Crystal & Space group & System & Method & Remark & Result \\
\hline
K2AuAt & P21/m & - & r2SCAN+rVV10 & - & energy above hull 45 meV/atom; density 5.32 g/cm³; formation energy with spin-orbit coupling -0.758 eV/atom \\
Cs3Ru2As3 & P21/m & - & r2SCAN+rVV10 & - & mean Bader charge (Cs) 0.67 e; mean Bader charge (Ru) -0.09 e; mean Bader charge (As) -0.62 e \\
I-42d AgGaTe2 (101) on top of Pnnm RuP2 (010) & - & - & r2SCAN+rVV10 with HSE06 band edges & - & valence offset (film less substrate) 0.66 eV; conduction offset (film less substrate) 0.68 eV \\
Ca2(Se2O5)(SeO3) & P-1 & La on Ca's site, site 2i at 0.26 0.54 0.65, in the growth that favours it most & r2SCAN with HSE06 band edges & - & formation energy with Fermi level at valence band top (charge +1) -1.77 eV; formation energy with Fermi level at valence band top (charge 0) 1.53 eV; formation energy with Fermi level at valence band top (charge -1) 4.50 eV \\
KGa2Te6Cl9 & P1 & - & r2SCAN+rVV10 & - & bulk modulus 9 GPa \\
CaCo2Cl6 & C2/m & - & HSE06 & - & computed least direct gap 4.49 eV \\
Hf3Pt4Si4 & Immm & - & r2SCAN & - & states at the Fermi level 0.17 per eV per atom \\
Ccce AuSn4 (010)/Fm-3m SrS (100) & - & - & r2SCAN+rVV10 & this method failed a lab check: work of separation & work of separation 0.51 J/m² \\